DFT results

Q: What does r²SCAN give for Y2Zn2Ga3 in No. 63?
A: The L* value is 80, the colour parameter a* is -2, the yellowness (b*) is -1 and the C*_ab is 2.